Simulation summary

Q: What does r2SCAN+rVV10 give for cubic InP(110) on a C-type Dy<sub>2</sub>O<sub>3</sub>(110) substrate?
A: The ideal work of separation is 0.75 J m-2, the shortest film–substrate distance is 2.17 angstrom and the interface dipole potential step ΔV is 1.74 eV.

Task: estimate the r2SCAN+rVV10 result for cubic ZnS(110) on a tetragonal CuAlS<sub>2</sub>(110) substrate, coincidence cell 3.
Answer: ideal work of separation 0.296 J m-2, shortest film–substrate distance 2.34 angstrom and interface dipole potential step ΔV -0.361 eV

Task: estimate the r2SCAN+rVV10 result for C15 YRh<sub>2</sub>(111) on an α-Pt<sub>2</sub>Si(101) substrate.
Answer: ideal work of separation 3.38 J m-2, shortest film–substrate distance 2.52 angstrom and work function of the film minus that of the substrate -1.38 eV

Q: What does r2SCAN+rVV10 give for cubic Ar(111) on a rhombohedral Al<sub>2</sub>O<sub>3</sub>(0001) substrate?
A: The ideal work of separation is 0.204 J m-2, the shortest film–substrate distance is 2.96 angstrom and the interface dipole potential step ΔV is -0.462 eV.

Q: What does r2SCAN+rVV10 give for a Pt(001)/polar orthorhombic hafnia-structured HfO<sub>2</sub>(100) stack (remark: this method failed a lab check: a work of adhesion's change between two substrates)?
A: The ideal work of separation is 1.43 J m-2, the interfacial work of adhesion (bounded above by 2γ of the metal) is 1.43 J m-2 and the contact angle (CA) is 115 deg.

Task: estimate the r2SCAN+rVV10 result for monoclinic InGa<sub>3</sub>N<sub>4</sub>(010) [wurtzite (11-20)] on a tetragonal Sr<sub>4</sub>As<sub>2</sub>O(001) substrate.
Answer: ideal work of separation 1.15 J m-2, shortest film–substrate distance 2.46 angstrom and interface dipole potential step ΔV 1.09 eV

Task: estimate the r2SCAN+rVV10 result for face-centered cubic Ag(110) on a tetragonal CuInS<sub>2</sub>(101) substrate, coincidence cell 3 (remark: this method failed a lab check: work of separation).
Answer: ideal work of separation 1.25 J m-2

Task: estimate the r2SCAN+rVV10 result for cubic SrMg(100) on a rhombohedral KLaO<sub>2</sub>(10-14) substrate (remark: this method failed a lab check: work of separation).
Answer: ideal work of separation 0.78 J m-2

Task: estimate the r2SCAN+rVV10 result for body-centered tetragonal In(001) on a monoclinic TaSe<sub>3</sub>(10-1) substrate.
Answer: ideal work of separation 0.523 J m-2, shortest film–substrate distance 2.93 angstrom and work function of the film minus that of the substrate -1.14 eV

Task: estimate the r2SCAN+rVV10 result for wurtz-stannite Cu<sub>2</sub>HgSiS<sub>4</sub>(010) on a cubic PbS(111) substrate.
Answer: ideal work of separation 0.24 J m-2, shortest film–substrate distance 3.18 angstrom and interface dipole potential step ΔV 0.35 eV

Q: What does r2SCAN+rVV10 give for F-43m InSb(100) on P21/c TaON(11-1)?
A: The ideal work of separation is 0.513 J m-2, the shortest film–substrate distance is 2.21 angstrom and the interface dipole potential step ΔV is 0.0660 eV.

Task: estimate the r2SCAN+rVV10 result for GaSe(0001) (P6<sub>3</sub>/mmc) on a hexagonal MoS<sub>2</sub>(0001) substrate.
Answer: ideal work of separation 0.26 J m-2, shortest film–substrate distance 3.52 angstrom and interface dipole potential step ΔV -0.07 eV

Task: estimate the r2SCAN+rVV10 result for I41/a SrAu2O4(110) on I-42d CuInS2(110).
Answer: ideal work of separation 1.69 J m-2, shortest film–substrate distance 1.87 angstrom and interface dipole potential step ΔV -0.107 eV

Task: estimate the r2SCAN+rVV10 result for cubic CaF<sub>2</sub>(111) on a monoclinic As<sub>2</sub>Te<sub>3</sub>(100) substrate.
Answer: ideal work of separation 0.17 J m-2, shortest film–substrate distance 3.09 angstrom and interface dipole potential step ΔV -0.09 eV

Task: estimate the r2SCAN+rVV10 result for tetragonal TiAl(110) on a cubic ScS(100) substrate.
Answer: ideal work of separation 1.46 J m-2, shortest film–substrate distance 2.54 angstrom and work function of the film minus that of the substrate 1.36 eV

Task: estimate the r2SCAN+rVV10 result for cubic PbTe(111) on a rhombohedral Bi<sub>2</sub>Se<sub>3</sub>(0001) substrate.
Answer: ideal work of separation 0.24 J m-2 and shortest film–substrate distance 3.15 angstrom

Task: estimate the r2SCAN+rVV10 result for marcasite-type NiSb<sub>2</sub>(010) on an orthorhombic Bi<sub>2</sub>GeO<sub>5</sub>(100) substrate (remark: this method failed a lab check: work of separation).
Answer: ideal work of separation 0.670 J m-2

Q: What does r2SCAN+rVV10 give for Fm-3m K2S(111) on I4/mmm Ba2PbO4(001)?
A: The ideal work of separation is 0.49 J m-2, the shortest film–substrate distance is 2.52 angstrom and the interface dipole potential step ΔV is -0.82 eV.

Task: estimate the r2SCAN+rVV10 result for cubic SrO(100) on a rhombohedral NiBr<sub>2</sub>(0001) substrate.
Answer: ideal work of separation 0.341 J m-2, shortest film–substrate distance 3.43 angstrom and interface dipole potential step ΔV -0.993 eV

Q: What does r2SCAN+rVV10 give for Pnma LaLuO3(100) on P-4m2 Si3Ge(210) [diamond structure (310)]?
A: The ideal work of separation is 1.56 J m-2, the shortest film–substrate distance is 1.70 angstrom and the interface dipole potential step ΔV is -2.75 eV.

Q: What does r2SCAN+rVV10 give for Pt(001) on Y2SiO5(−111) (X2 oxyorthosilicate structure) (remark: this method failed a lab check: a work of adhesion's change between two substrates)?
A: The ideal work of separation is 1.59 J m-2, the interfacial work of adhesion (bounded above by 2γ of the metal) is 1.59 J m-2 and the contact angle (CA) is 111 deg.

Task: estimate the r2SCAN+rVV10 result for P42/mnm RuO2(100) on P42/nmc HfO2(100) (remark: this method failed a lab check: work of separation).
Answer: ideal work of separation 1.58 J m-2

Task: estimate the r2SCAN+rVV10 result for P4/nmm PrOCl(001) on Fd-3m C(100).
Answer: ideal work of separation 0.473 J m-2 and shortest film–substrate distance 2.92 angstrom

Q: What does r2SCAN+rVV10 give for a W(110)/NbO(110) stack?
A: The ideal work of separation is 3.72 J m-2, the interfacial work of adhesion (bounded above by 2γ of the metal) is 3.72 J m-2, the contact angle (CA) is 93 deg and the separation between the metal and substrate slabs is 1.82 angstrom.

Task: estimate the r2SCAN+rVV10 result for hexagonal Hf(0001) on a tetragonal Si<sub>3</sub>Ge(112) [diamond structure (110)] substrate (remark: this method failed a lab check: work of separation).
Answer: ideal work of separation 3.63 J m-2

Task: estimate the r2SCAN+rVV10 result for I4/mmm In(101) on R-3m Bi(0001).
Answer: ideal work of separation 0.60 J m-2, shortest film–substrate distance 3.15 angstrom and work function of the film minus that of the substrate -0.14 eV

Q: What does r2SCAN+rVV10 give for zinc-blende ZnTe(110) on a cubic LaAlO<sub>3</sub>(110) substrate?
A: The ideal work of separation is 0.47 J m-2, the shortest film–substrate distance is 1.95 angstrom and the interface dipole potential step ΔV is 0.52 eV.

Task: estimate the r2SCAN+rVV10 result for Ba(110) on BaO(001) (rock salt structure) (remark: this method failed a lab check: a work of adhesion's change between two substrates).
Answer: ideal work of separation 0.55 J m-2, interfacial work of adhesion (bounded above by 2γ of the metal) 0.55 J m-2 and contact angle (CA) 68 deg

Q: What does r2SCAN+rVV10 give for CsCl-type ThTe(110) on a β-K<sub>2</sub>SO<sub>4</sub>(001) substrate (remark: this method failed a lab check: work of separation)?
A: The ideal work of separation is 0.559 J m-2.

Task: estimate the r2SCAN+rVV10 result for a Mo(110)/W<sub>2</sub>C(101) stack.
Answer: ideal work of separation 4.81 J m-2, interfacial work of adhesion (bounded above by 2γ of the metal) 4.81 J m-2, contact angle (CA) 64.7 deg and separation between the metal and substrate slabs 1.57 angstrom

Task: estimate the r2SCAN+rVV10 result for hexagonal MoS<sub>2</sub>(0001) on a hexagonal CdSe(10-10) substrate.
Answer: ideal work of separation 0.262 J m-2, shortest film–substrate distance 3.32 angstrom and interface dipole potential step ΔV -0.134 eV

Q: What does r2SCAN+rVV10 give for hexagonal Cr<sub>2</sub>AlC(0001) on an orthorhombic Ca<sub>2</sub>Si(011) substrate (remark: this method failed a lab check: work of separation)?
A: The ideal work of separation is 2.37 J m-2.